First-principles data

DFT-r2SCAN run on δ-Ni₂Al₃ finished: conventional cell volume (5 atoms) = 67.57 Å³
MACE-MPA-0+D3(BJ) (machine-learned potential) run on Hf2SiN4 (space group I-42d) finished: unit-cell volume (28 atoms) = 338.5 Å³, volume per atom = 12.09 Å³
rev-vdW-DF2 run on Ge2O3 (space group R-3) finished: volume of the unit cell (hexagonal axes, 30 atoms) = 410.3 Å³
SOGGA run on Cd₂Pb₂SeTe₃ (space group Amm2, #38) finished: volume of the unit cell (16 atoms) = 604.5 Å³, volume per atom = 37.78 Å³
PET-MAD-S 1.6+D3(BJ) (machine-learned potential) run on Ga₈Se₃S₅ (space group Cm, #8) finished: unit cell volume = 719.5 Å³, number of atoms in the cell = 32
r2SCAN+D3(BJ)-ATM+SOC run on SrAsH (space group P2₁/m, #11) finished: unit-cell volume (Z = 2) = 132.0 Å³
DFT-PBEsol run on In₆Al₂Sb₃As₅ (space group R3m, #160) finished: volume of the conventional unit cell (hexagonal axes) = 1403 Å³, number of formula units Z = 3, volume per atom = 29.22 Å³
DFT-HSE06 run on NaTl₂InF₆ (space group Fm3̄m, #225) finished: volume of the unit cell (40 atoms) = 674.4 Å³
HSE12s+SOC run on Li₂GeSe₃ (space group Imm2, #44) finished: cell volume = 281.8 Å³, number of atoms in the cell = 12
PET-MAD-S 1.6 (machine-learned potential) run on cubic GaSb finished: unit cell volume (Z = 4) = 231.3 Å³, volume per atom = 28.91 Å³
SOGGA11 run on Co₂IrNi (space group P4/mmm, #123) finished: cell volume (Z = 1) = 49.16 Å³
DFT-PBEsol run on ZrSe2 (space group P42/nmc) finished: unit cell volume (6 atoms) = 139.7 Å³
DFT-r2SCAN run on La₄IrSeS₂ (space group P2/m, #10) finished: volume of the unit cell = 216.2 Å³, number of formula units Z = 1
SevenNet-l3i5 (machine-learned potential) run on ScSbO₄ (space group C2/m, #12) finished: unit cell volume (24 atoms) = 339.8 Å³, volume per atom = 14.16 Å³
MS0 run on Mg2HfPb (space group P4/mmm) finished: unit cell volume = 85.96 Å³, number of formula units Z = 1
vdW-DF-C09 run on Na₂BaSiS₄ (space group I4̄2m, #121) finished: unit cell volume (16 atoms) = 385.5 Å³
r2SCAN+U+rVV10 run on CuFeI₄ (space group I4̄, #82) finished: unit cell volume = 419.8 Å³, number of atoms in the cell = 12
DFT-r2SCAN run on Zn₂PtO₄ (space group Imma, #74) finished: unit cell volume (Z = 4) = 313.3 Å³
DFT-HSE06 run on TaNbNi₄ (space group P3̄m1, #164) finished: unit cell volume = 151.4 Å³, number of formula units Z = 2, volume per atom = 12.62 Å³
PET-OMAD-S (machine-learned potential) run on CsKLi2ZrSe4 (space group P2) finished: unit-cell volume (Z = 1) = 267.0 Å³
DFT-PBE run on SnPbSe₂ (space group P4/mmm, #123) finished: cell volume = 116.0 Å³, number of formula units Z = 1
DFT-r2SCAN run on Hf₃Co₆Al₂In (space group Immm, #71) finished: unit-cell volume = 335.8 Å³, number of atoms in the cell = 24
DFT-r2SCAN run on MnRuPdGa (space group F-43m) finished: unit cell volume = 223.0 Å³, number of atoms in the cell = 16
PBEsol+U run on HgF₂ (space group P4₂/mnm, #136) finished: cell volume = 99.91 Å³, number of atoms in the cell = 6
DFT-r2SCAN run on ZnIn₂GeN₄ (space group Pmn2₁, #31) finished: cell volume V = 214.9 Å³, number of formula units Z = 2
r2SCAN+rVV10 run on C₁₂H₂₀Si₂ (space group C222₁, #20) finished: unit-cell volume = 1276 Å³, number of formula units Z = 4
GFN1-xTB (tight binding) run on WMoS₃Se (space group P3m1, #156) (remark: doubtful: it relaxed to a cell whose proportions differ from the given one's by over 8%) finished: unit cell volume (6 atoms) = 106.4 Å³
DFT (LDA) run on Sr₂MgReO₆ (space group Fm3̄m, #225) (remark: doubtful) finished: unit-cell volume = 473.8 Å³, number of atoms in the cell = 40, volume per atom = 11.84 Å³
DFT-r2SCAN run on Ni₅Zn₂ (space group Cccm, #66) finished: cell volume = 323.4 Å³, number of formula units Z = 4, volume per atom = 11.55 Å³
DFT-r2SCAN run on Ti2GaSi3 (space group C2) finished: unit cell volume (Z = 2) = 174.6 Å³
DFT-r2SCAN run on Cu3Au-type Pt₃Cd finished: unit cell volume = 64.17 Å³, number of atoms in the cell = 4, volume per atom = 16.04 Å³
DFT-r2SCAN run on TaCo2 (space group Fd-3m) (remark: doubtful) finished: volume of the conventional unit cell = 308.1 Å³, number of atoms in the cell = 24